DFT results

orthorhombic GaCd2AgS4 (Pmn2_1, no. 31) | DFT (r2SCAN) | cell volume V: 375.2 Å³ | number of atoms in the cell: 16